Simulation summary

According to r2SCAN, Sr8RhAgAu2 (P2/m) has a minimum Sr–Rh interatomic distance of 2.95 Å, a minimum Sr–Au interatomic distance of 3.12 Å and a minimum Sr–Ag interatomic distance of 3.18 Å.